DFT results

Calculations on Ag2 Mg5 Pd1 (Pbam) with r2SCAN yield a colour CIELAB (L*) of 91, a colour CIELAB (a*) of 0.00, a colour CIELAB (b*) of 4 and a colour CIELAB (C*) of 4. Calculations on half-Heusler TaRuSb with r2SCAN yield a mean linear thermal expansion (100 K) of 3.7 ppm/K, a mean linear thermal expansion (200 K) of 5.3 ppm/K, a mean linear thermal expansion (300 K) of 5.7 ppm/K, a mean linear thermal expansion (400 K) of 5.9 ppm/K, a mean linear thermal expansion (500 K) of 6.0 ppm/K and a mean linear thermal expansion (700 K) of 6.0 ppm/K.